GaAgLa2 (space group Fm-3m) by DFT-HSE06 => unit cell volume 447.4 Å³, number of formula units Z 4
InGaP2O8 (space group C2) by DFT-PBEsol => volume of the conventional unit cell 359.7 Å³, number of formula units Z 2
ZrTa3Al2C2 (space group P3m1) by r2SCAN+rVV10 => unit cell volume 118.9 Å³, number of formula units Z 1
ZnBaOPo (space group P63mc) by r2SCAN+rVV10 => volume of the conventional unit cell 213.3 Å³, number of formula units Z 2